Simulation summary

With r2SCAN+rVV10, we obtain for GeSiTe2 (R3m) a volume of the conventional unit cell (hexagonal axes) of 312.4 Å³ and a number of formula units Z of 3.